Calculated properties

Cu₂Sc₂S₅ [P4₂/m]
functional: HSEsol
cell volume: 322.9 Å³
number of atoms in the cell: 18
volume per atom: 17.94 Å³